Computed values

Task: estimate the r2SCAN result for Mg₆Ag₅Zn (P2/m, No. 10).
Answer: nearest neighbours (Mg–Ag) 2.85 Å and nearest neighbours (Mg–Zn) 2.85 Å